Calculated properties

WMg3O6 in P21/c, no. 14; r2SCAN+rVV10; Wad on Ag(111) (r²SCAN+rVV10) 0.66 J m-2; Ag(111) interface energy σ_int from r2SCAN+rVV10 1.91 J m-2; wetting ratio with the silver (111) surface calculated using r2SCAN with the rVV10 van der Waals correction 0.28